Simulation summary

According to PET-OMat-S (machine-learned potential), Y2FeGa6 [Fm-3m] has a lowest Γ-point phonon frequency excluding acoustic modes (imaginary reported as negative) of 88.90 cm^-1.
According to r2SCAN with HSE06 band edges, the point defect Ca_Dy in cubic Dy2O3 (8a site (0, 0, 0), most favorable growth conditions for the defect) (remark: further charges may be stable) has a defect formation energy E^f for a mid-gap Fermi level of -0.21 eV.
According to hybrid DFT (HSE06), Sr3Ca5Mn4Fe4O24 [Cm] has a calculated E_g (one spin channel) of 2.25 eV.
At the DFT (r2SCAN) level, Nb5SiAs2 [I4/mcm] shows a ΔH_f of -0.7 eV per atom.
According to r2SCAN+U+rVV10, V3TeCl7 [P3m1] has a calculated smallest valence-to-conduction band separation at the same k-point of 1.07 eV and a calculated band-gap energy (incl. SOC) of 0.98 eV.
At the DFT (r2SCAN) level, VRu2Rh8 [C2/m] shows a V 3d partial density of states at the Fermi level per eV per V atom of 1.01, a Ru 4d partial density of states at the Fermi level per eV per Ru atom of 1.31 and a Rh 4d partial density of states at the Fermi level per eV per Rh atom of 0.87.
According to r2SCAN and r2SCAN+rVV10, ZnInGaTe4 [I-4] (remark: signs depend on the cell's orientation) has an ionic contribution to the clamped EO tensor element r63 of -0.88 pm/V, an ionic contribution to the clamped EO tensor element r41 of 0.07 pm/V, an ionic contribution to the clamped EO tensor element r51 of 0.24 pm/V and an ionic contribution to the clamped EO tensor element r13 of 0.02 pm/V.
At the DFT (PBEsol) level, Re2IrAl2 [I4/mmm] shows an incompressibility of 266 GPa.
According to r2SCAN+U, a randomly mixed alloy of LaSc0.75Ti0.25O3 [Pnma] has a mean first-shell distance R for Ti–O pairs of 2.06 Å and a mean first-shell distance R for Sc–O pairs of 2.10 Å.
At the r2SCAN+rVV10 level, MgGaAlSe4 [I-4] (temp. 300 K) shows a κ_L of 7.6 W/(m K), an isotope-pure lattice thermal conductivity (LTC) of 7.8 W/(m K), a lattice thermal conductivity at a grain size of 100 nm of 4.0 W/(m K), a thermal diffusivity of the lattice of 5.0 mm²/s, a volumetric heat capacity at constant volume of 1.52 MJ/(m³ K) and an anharmonic linewidth/frequency (heat-capacity-weighted, %) of 0.84.
According to DFT (r2SCAN), the point defect Vac_Al (q = 0) in VNi3Al2 [P4/mmm] (aluminum-rich environment) has a formation energy without structural relaxation of 2.80 eV and a change in total magnetization of 0.2 μB.
At the r2SCAN+U level, LiV2O5 [Pmn21] shows an incompressibility of 62 GPa.
According to DFT (r2SCAN), the (131) surface of Mg2TaN3 [C2/m] (ending in Mg2TaN3 over Mg2TaN3) has a mean tensile surface stress (τ_11 + τ_22)/2 of 3.3 N/m.
According to r2SCAN+rVV10, Zr2S5 [C2/m] has an atomic volume of 23 Å³/atom.
According to r2SCAN+rVV10, K2Hf2S5 [C2/m] has a modulus of elasticity in shear of 22 GPa and an elastic modulus of 56 GPa.
At the rMS-RPBEl level, Pd2Au [Immm] shows a density of electronic states g(E) within roughly 0.2 eV on either side of the Fermi level of 1.424 states/eV per atom and an average electron speed at the Fermi level of 2.850 10⁵ m/s.
At the r2SCAN shifted to the HSE06 gap level, EuYbH2Br2 [P4mm] shows a refractive index in the long-wavelength limit of 2.06, an optical permittivity ε_opt of 4.26, an optical constant n at 589 nm of 2.18, a double refraction at long wavelengths of 0.053, a birefringence at 589 nm of 0.071 and an optical absorption edge at 1 μm⁻¹ (direct transitions only) of 2.62 eV.
At the DFT (r2SCAN) level, Nb4GeC2P [P-6m2] (remark: metallic, and in good metals electrons carry most of the heat) shows a Pugh ratio (K/G) of 1.81, a longitudinal sound velocity of 7.15 km s⁻¹, a speed of sound (transverse waves) of 4.04 km s⁻¹, a mean sound velocity v_m of 4.49 km s⁻¹, a T_D of 555 K and a κ_ph,min of 1.5 W/(m K).
According to DFT (r2SCAN), PdGa6 [Cmcm] has a Pd 4d partial density of states at the Fermi level per eV per Pd atom of 0.16, a Ga 4s partial density of states at the Fermi level per eV per Ga atom of 0.080 and a Ga 4p partial density of states at the Fermi level per eV per Ga atom of 0.22.
At the r2SCAN+rVV10 level, MgCdSe2 [R3m] (at 300 K) shows a grain-interior phonon thermal conductivity parallel to a at 100 nm grain size of 4.8 W/(m K), a phonon thermal conductivity in the b direction inside one 100 nm grain of 4.8 W/(m K) and an intragranular κ_lat along the c axis (grain size 100 nm) of 2.9 W/(m K).
According to r2SCAN+rVV10, PaS3 [P21/m] has a transport spin polarisation of 100 %.
According to DFT (r2SCAN), GeSi64 [P-43m] has a frequency-pressure slope of the highest phonon mode of 5.6 cm-1/GPa, a Grueneisen coefficient of the highest-lying vibrational mode of 1.06, a minimum Grüneisen coefficient of vibrational modes with wavenumbers of at least 50 cm-1 of -1.5 and a bulk modulus of 95 GPa.
At the hybrid DFT (HSE06) level, the point defect Cu_i in a-ZnSnO3 (arithmetic mean over sites) (remark: this method failed its lab check; a learned potential made the glass; only 1 of 6 sites gave a value) shows an effective correlation energy U for charge state +1 of 0.92 eV and an effective correlation energy U for charge state 0 of -0.41 eV.
At the r2SCAN+rVV10 level, Cs2CoCrS4 [Fddd] shows a ΔH_f of -1.1 eV per atom.
According to r2SCAN+rVV10, Ca2SnGeTe4 [Cm] has a modulus of elasticity in shear of 21 GPa and an elastic modulus of 53 GPa.
According to Boltzmann equation in r2SCAN, TiGeO4 [P-421m] (temperature: 300) has a BTE-calculated mean phonon thermal conductivity κ_ph at 300 K using the r²SCAN functional of 8.39 W/(m K), a lattice thermal conductivity along the least conductive direction at 300 K (r2SCAN) of 7.84 W/(m K), a max-to-min anisotropy ratio of the phonon thermal conductivity at 300 K from r²SCAN BTE calculations of 1.11, an average relative linewidth ⟨Γ/ω⟩ at 300 K from the r2SCAN phonon Boltzmann equation of 3.50 % and a proportion of κ_L due to wave-like phonon tunnelling at 300 K (Boltzmann equation, r2SCAN) of 9.63 %.
According to DFT (r2SCAN), Ba2Au3Zn6 [P-62m] has a resistivity–mean free path product along the worst axis of 22.7 ×10⁻¹⁶ Ω m².
At the r2SCAN+rVV10 level, Fm-3m Li2Se (110)/I-42m Cu2ZnGeS4 (110) shows a work per unit area to separate the interface into two free surfaces of 0.73 J/m^2, a minimum interfacial distance of 2.31 Å and an interfacial dipole of -0.71 eV.
According to DFT (r2SCAN), anti-ThCr2Si2-type Gd2BiO2 has an arithmetic mean of the phonon frequencies of 232 cm^-1, a Debye characteristic temperature from the first moment of the phonon spectrum of 446 K, a maximum phonon gap of 112 cm^-1, a ZPVE of 43.2 meV/atom and a specific heat at constant volume at 298 K of 0.195 J/g·K.
According to DFT (r2SCAN), Sc2Te3 [R-3m] has a bandgap (r2SCAN, SOC not included) of 0.74 eV.
According to DFT (r2SCAN), the (111) surface plane of Nb2Co21B6 [Fm-3m] (3 Co termination above 3 Co and 3 B) has a mean tensile surface stress (τ_11 + τ_22)/2 of 2.3 N/m.
At the DFT (r2SCAN) level, LaPd5Ag2 [I4/mmm] shows a R(450 nm) of 50 %, a R(550 nm) of 55 %, a R(633 nm) of 57 % and a R(650 nm) of 57 %.